Computed values

hybrid DFT (HSE06) predicts that YTa$_{7}$O$_{19}$ (yttrium heptatantalate) in P$\bar{6}$c2 has a computed lowest direct bandgap of 4.83 eV and a computed energy gap including spin-orbit interaction of 4.65 eV. hybrid DFT (HSE06) gives HgK$_{3}$F$_{7}$ in Cm a computed lowest direct bandgap of 1.47 eV and a computed energy gap including spin-orbit interaction of 1.36 eV.